DFT results

## rhombohedral Mn₂TeO₆ in #146
r²SCAN+U results
unit cell volume (hexagonal axes): 325.6 Å³
number of formula units Z: 3

## triclinic HfC₂O₅ in #2
r²SCAN+rVV10 results
unit cell volume (64 atoms): 782.7 Å³

## monoclinic Bi₄SeTe₅ in #8
rVV10 results
unit cell volume: 693.5 Å³
number of atoms in the cell: 20

## tetragonal RhLaSi₃ in #107
PET-MAD-S 1.6 (machine-learned potential) results
unit cell volume: 178.5 Å³
number of atoms in the cell: 10

## trigonal TaSiCSn in #156
MACE-MPA-0 (machine-learned potential) results
unit cell volume: 128.2 Å³
number of formula units Z: 2

## LuSi in Cmcm
r²SCAN results
unit cell volume (8 atoms): 158.6 Å³
volume per atom: 19.83 Å³

## trigonal SiSn in #156
GFN1-xTB (tight binding) results
unit cell volume (6 atoms): 163.9 Å³

## trigonal Al₂ScLaO₆ in #164
SevenNet-0 (machine-learned potential) results
unit cell volume: 120.5 Å³
number of formula units Z: 1

## In2AlN3 in C2/c
PBEsol results
unit cell volume: 270.2 Å³
number of formula units Z: 4
volume per atom: 11.26 Å³

## orthorhombic Pb₅SnS₄Se₂ in #65
r²SCAN+rVV10 results
unit cell volume: 642.4 Å³
number of atoms in the cell: 24

## tetragonal Zn₃Rh₄Ti in #123
r²SCAN results
unit cell volume: 108.2 Å³
number of atoms in the cell: 8
volume per atom: 13.53 Å³

## HfZrN2 in P4/mmm
RPBE results
unit cell volume: 48.34 Å³
number of formula units Z: 1